[lab-measured] UCd11 (low-temperature C/T): Sommerfeld coefficient = 840 mJ/(mol K²)
[lab-measured] Sc (hex): Sommerfeld coefficient = 11 mJ/(mol K²)
[lab-measured] Mn (2 to 4 K): Sommerfeld coefficient = 14 mJ/(mol K²)
[lab-measured] UIr3 (Pm-3m, polycrystal, AuCu3 type): Sommerfeld coefficient = 20 mJ/(mol K²)